Calculated properties

Within r2SCAN, ScHf2Ni3 (P4/mmm) is found to have a unit-cell volume of 95.58 Å³ and a number of atoms in the cell of 6.

Within r2SCAN, SrAg2H (P-6m2) is found to have a unit-cell volume of 80.28 Å³, a number of atoms in the cell of 4 and a volume per atom of 20.07 Å³.

Within r²SCAN+SOC, Pt3Rh (Pm-3m) is found to have a cell volume (Z = 1) of 59.58 Å³ and a volume per atom of 14.89 Å³.

Within SevenNet-0 (machine-learned potential), Nb3Hg (Pm-3n) is found to have a conventional cell volume of 149.8 Å³ and a number of formula units Z of 2.

HfPt6Ga (P4/mmm) was studied in r2SCAN, where its unit cell volume equals 124.2 Å³, its number of atoms in the cell equals 8 and its volume per atom equals 15.52 Å³.

SiCl4 (I-43m) was studied in rVV10, where its volume of the conventional unit cell equals 313.9 Å³ and its number of formula units Z equals 2.

Hg2P2Se6 (C2/c) was studied in r²SCAN+rVV10, where its unit cell volume equals 4350 Å³, its number of atoms in the cell equals 160 and its volume per atom equals 27.19 Å³.

Pd2CuZn6 (P-62m) was studied in vdW-DF3-opt2, where its unit-cell volume equals 125.1 Å³ and its number of formula units Z equals 1.

Dy3CoGe3 (C2/m) was studied in r2SCAN, where its volume of the unit cell (28 atoms) equals 573.4 Å³.

cubic Laves phase EuRh2 was studied in r2SCAN, where its unit-cell volume equals 437.3 Å³ and its number of formula units Z equals 8.

U3Ir (C2) was studied in r2SCAN, where its unit cell volume (Z = 8) equals 673.0 Å³.

Within PBE+D3(BJ), PtSTe (P3m1) is found to have a unit cell volume of 60.32 Å³, a number of atoms in the cell of 3 and a volume per atom of 20.11 Å³.

Within PBEsol+D3(BJ), wurtzite CdTe (P6_3mc) is found to have a cell volume V (Z = 2) of 131.9 Å³.

Nb4Ga2GeC (P-3m1) was studied in PBEsol, where its unit cell volume (Z = 1) equals 123.9 Å³.

RbMo3O8 (P-3m1) was studied in HSE06, where its cell volume (Z = 1) equals 224.3 Å³ and its volume per atom equals 18.69 Å³.

ordered VS0.8Se1.2 (P3m1) was studied in r²SCAN+D3(BJ), where its unit-cell volume equals 278.4 Å³, its number of atoms in the cell equals 15 and its volume per atom equals 18.56 Å³.